{"compound": "Sc2(SO4)3", "space_group": "R-3c", "system": "(0001) slab, outermost layer Sc, subsurface 3 O", "method": "r²SCAN", "shift of the outer Sc atoms toward the vacuum, relative to the slab midplane [Å]": -0.73}
{"compound": "Ba2Pt3O8", "space_group": "C2/m", "system": "(100) slab, outermost layer Ba, subsurface 3 O", "method": "r²SCAN", "remark": "The ionisation energy lies outside the usual range, so it may be wrong", "shift of the outer Ba atoms toward the vacuum, relative to the slab midplane [Å]": -0.28}
{"compound": "Fe5Si", "space_group": "P-3m1", "system": "(10-10) surface, ending in 2 Fe over FeSi", "method": "r²SCAN", "shift of the outer Fe atoms toward the vacuum, relative to the slab midplane [Å]": -0.09}
{"compound": "Fe3O4", "space_group": "Imma", "system": "(101) slab, outermost layer a half-occupied layer of Fe, subsurface Fe and 4 O", "method": "r²SCAN", "shift of the outer Fe atoms toward the vacuum, relative to the slab midplane [Å]": -0.28}
{"compound": "Sc4CN", "space_group": "P2/m", "system": "(100) slab, outermost layer 2 Sc, subsurface CN", "method": "r²SCAN", "shift of the outer Sc atoms toward the vacuum, relative to the slab midplane [Å]": -0.04}
{"compound": "Tl2Cu2Hf3Se8", "space_group": "C2/m", "system": "(001) slab, outermost layer Se, subsurface Hf and Se", "method": "r²SCAN+rVV10", "shift of the outer Se atoms toward the vacuum, relative to the slab midplane [Å]": 0.27}
{"compound": "Ni2Si3", "space_group": "P63/mmc", "system": "(0001) slab, outermost layer Si, subsurface Ni", "method": "r²SCAN", "shift of the outer Si atoms toward the vacuum, relative to the slab midplane [Å]": -0.24}
{"compound": "K3NbS4", "space_group": "Pnma", "system": "(001) slab, outermost layer KS, subsurface 2 S, Nb and 2 K", "method": "r²SCAN+rVV10", "shift of the outer K atoms toward the vacuum, relative to the slab midplane [Å]": 0.27, "shift of the outer S atoms toward the vacuum, relative to the slab midplane [Å]": -0.18}
{"compound": "La2O2(O2)", "space_group": "C2/m", "system": "(201) surface, ending in O over La", "method": "r²SCAN", "shift of the outer O atoms toward the vacuum, relative to the slab midplane [Å]": -0.19}
{"compound": "eta-W6Fe6C", "system": "(100) slab, outermost layer a half-occupied layer of Fe, subsurface 2 Fe and W", "method": "r²SCAN", "shift of the outer Fe atoms toward the vacuum, relative to the slab midplane [Å]": -0.07}
{"compound": "CaRh2Ge2", "space_group": "I4/mmm", "system": "(001) surface, ending in half a plane of Ca over Ge", "method": "r²SCAN", "shift of the outer Ca atoms toward the vacuum, relative to the slab midplane [Å]": -0.40}
{"compound": "YbPd", "space_group": "Pm-3m", "system": "(100) slab, outermost layer a half-occupied layer of Pd, subsurface Yb", "method": "r²SCAN", "shift of the outer Pd atoms toward the vacuum, relative to the slab midplane [Å]": -0.34}
{"compound": "La3ZnN", "space_group": "R-3c", "system": "(0001) slab, outermost layer a half-occupied layer of N, subsurface La3Zn", "method": "r²SCAN+rVV10", "shift of the outer N atoms toward the vacuum, relative to the slab midplane [Å]": -0.72}
{"compound": "CaAuAl4Ge2", "space_group": "R-3m", "system": "(10-11) slab, outermost layer a half-occupied layer of Ca, subsurface Al", "method": "r²SCAN", "shift of the outer Ca atoms toward the vacuum, relative to the slab midplane [Å]": -0.18}
{"compound": "jadeite (NaAlSi2O6)", "system": "(11-1) slab, outermost layer NaO, subsurface SiO", "method": "r²SCAN", "shift of the outer O atoms toward the vacuum, relative to the slab midplane [Å]": -0.08, "shift of the outer Na atoms toward the vacuum, relative to the slab midplane [Å]": 0.24}
{"compound": "Ca5Pt3", "space_group": "I4/mcm", "system": "(100) slab, outermost layer Ca, subsurface Pt", "method": "r²SCAN", "shift of the outer Ca atoms toward the vacuum, relative to the slab midplane [Å]": -0.03}
{"compound": "YFeSi2", "space_group": "P21/m", "system": "(100) slab, outermost layer Y, subsurface Si", "method": "r²SCAN", "shift of the outer Y atoms toward the vacuum, relative to the slab midplane [Å]": -0.33}
{"compound": "HfCoP", "space_group": "Pnma", "system": "(001) slab, outermost layer Co, subsurface P", "method": "r²SCAN", "shift of the outer Co atoms toward the vacuum, relative to the slab midplane [Å]": -0.29}
{"compound": "YHf2Sn", "space_group": "Cmcm", "system": "(010) slab, outermost layer Y, subsurface Sn", "method": "r²SCAN", "shift of the outer Y atoms toward the vacuum, relative to the slab midplane [Å]": -0.12}
{"compound": "Ca2Zr3O8", "space_group": "C2/m", "system": "(31-1) slab, outermost layer O, subsurface O and ZrO", "method": "r²SCAN", "shift of the outer O atoms toward the vacuum, relative to the slab midplane [Å]": -0.01}
{"compound": "ScMgGa2", "space_group": "P4/mmm", "system": "(001) surface, ending in half a plane of ScMg over 2 Ga", "method": "r²SCAN", "shift of the outer Sc atoms toward the vacuum, relative to the slab midplane [Å]": -0.51, "shift of the outer Mg atoms toward the vacuum, relative to the slab midplane [Å]": -0.64}
{"compound": "Mg2Rh3Te", "space_group": "P-3m1", "system": "(10-10) surface, ending in half a plane of RhTe over MgRh", "method": "r²SCAN", "shift of the outer Rh atoms toward the vacuum, relative to the slab midplane [Å]": -0.32, "shift of the outer Te atoms toward the vacuum, relative to the slab midplane [Å]": 0.03}
{"compound": "Gd3CoNi", "space_group": "C2/m", "system": "(20-1) slab, outermost layer Gd, subsurface Gd and Co", "method": "r²SCAN", "shift of the outer Gd atoms toward the vacuum, relative to the slab midplane [Å]": -0.09}
{"compound": "hcp Al", "system": "(10-11) slab, outermost layer Al, subsurface Al", "method": "r²SCAN", "shift of the outer Al atoms toward the vacuum, relative to the slab midplane [Å]": 0.01}
{"compound": "La3Cu", "space_group": "Cmcm", "system": "(001) slab, outermost layer La, subsurface LaCu", "method": "r²SCAN", "shift of the outer La atoms toward the vacuum, relative to the slab midplane [Å]": -0.46}
{"compound": "Ca2ScWO6", "space_group": "P21/c", "system": "(010) slab, outermost layer O, subsurface O and Ca", "method": "r²SCAN+U", "shift of the outer O atoms toward the vacuum, relative to the slab midplane [Å]": -0.26}
{"compound": "Sr2Cu3", "space_group": "Cmcm", "system": "(110) slab, outermost layer Sr, subsurface Sr and Cu", "method": "r²SCAN", "shift of the outer Sr atoms toward the vacuum, relative to the slab midplane [Å]": -0.22}
{"compound": "Ba2SrSb2", "space_group": "P21/c", "system": "(010) slab, outermost layer Ba, subsurface Ba and Sr", "method": "r²SCAN+rVV10", "shift of the outer Ba atoms toward the vacuum, relative to the slab midplane [Å]": -0.77}
{"compound": "MnInF3", "space_group": "P-1", "system": "(100) slab, outermost layer In, subsurface F", "method": "r²SCAN+U+rVV10", "shift of the outer In atoms toward the vacuum, relative to the slab midplane [Å]": 0.16}
{"compound": "MnSi2", "space_group": "P4/mmm", "system": "(101) slab, outermost layer Si, subsurface Mn", "method": "r²SCAN", "shift of the outer Si atoms toward the vacuum, relative to the slab midplane [Å]": -0.20}
{"compound": "Ba2IrCuAl4", "space_group": "Amm2", "system": "(010) slab, outermost layer Ba2IrCuAl4, subsurface Ba2IrCuAl4", "method": "r²SCAN", "shift of the outer Ir atoms toward the vacuum, relative to the slab midplane [Å]": -0.19, "shift of the outer Al atoms toward the vacuum, relative to the slab midplane [Å]": 0.01, "shift of the outer Cu atoms toward the vacuum, relative to the slab midplane [Å]": -0.14}
{"compound": "NaInW2O8", "space_group": "P2/c", "system": "(110) slab, outermost layer a half-occupied layer of O, subsurface a half-occupied layer of O, WO, In, a half-occupied layer of O and 2 O", "method": "r²SCAN", "shift of the outer O atoms toward the vacuum, relative to the slab midplane [Å]": 0.04}